NbC (space group P-6m2) by DFT-PBE => cell volume (2 atoms) 23.47 Å³
Cs2BaTa6O3Br15 (space group P-31c, No. 163) by r2SCAN+rVV10 => volume of the conventional unit cell (54 atoms) 1466 Å³
SrCuSF (space group P4/nmm) by DFT-PBEsol => volume of the conventional unit cell (8 atoms) 129.7 Å³
Rh2RuTe6 (space group P-31m, No. 162) by r2SCAN+rVV10 => unit cell volume 213.9 Å³, number of atoms in the cell 9, volume per atom 23.77 Å³
normal spinel Mg2SnO4 (space group Fd-3m) by DFT-PBE => cell volume (56 atoms) 650.4 Å³
TaW (space group Cmmm, No. 65) by DFT (LDA) => volume of the conventional unit cell 64.45 Å³, number of formula units Z 2
FeO (space group Fm-3m) by revTPSS => conventional cell volume 76.00 Å³, number of formula units Z 4
Nb2C (space group P-3m1) by MACE-MPA-0 (machine-learned potential) => unit cell volume 42.18 Å³, number of formula units Z 1, volume per atom 14.06 Å³